With r2SCAN+rVV10 shifted to the HSE06 gap, we obtain for C₁₄H₁₀N₂O₂ (P1̄) a n_∞ of 2.00, an ε_∞ of 4.01, a refractive index n (λ = 589 nm) of 2.30, a long-wavelength birefringence of 0.918, a refractive-index anisotropy at 589 nm of 1.477 and a direct absorption edge (α = 1 μm⁻¹) of 2.48 eV.
With HISS, we obtain for the (010) face of InAl₄P₂As₃ (Cm) (4.0 Å film) a surface ionization energy of 6.44 eV.